Calculated properties

crystal  theory  result
B-doped 4H-SiC (10^19 cm⁻³) grown at 2000 °C with an anion share of 1  Ours   (r2SCAN)  log10 of the hole concentration in cm⁻³ 18.20; base-10 logarithm of the compensating charge per cubic centimeter 14.22; log₁₀ of the solute saturation concentration in cm⁻³ 19.67; supersaturation expressed as a chemical potential difference -0.491 eV
zinc-doped GaSb with a dopant concentration of 10^19.56 cm⁻³, annealed at 400 °C after growth at 550 °C, an anion share of 0.75 and a hydrogen partial pressure of 10^−1 bar  Ours   (r2SCAN)  log10 of the hole concentration in cm⁻³ 19.56; acceptor energy level 0.0106 eV; base-10 logarithm of the compensating charge per cubic centimeter 12.7; supersaturation expressed as a chemical potential difference -0.665 eV